DFT results

According to a hydrogen-like model (on r2SCAN+rVV10's band mass), In on Cd's site in MgCd7Te8 (F-43m) (remark: a hydrogen-like estimate) has a HSE06 depth of the defect's deepest level from the nearer band edge of 0.02 eV and an indium donor binding energy below the conduction band edge with the HSE06 hybrid functional of 0.02 eV.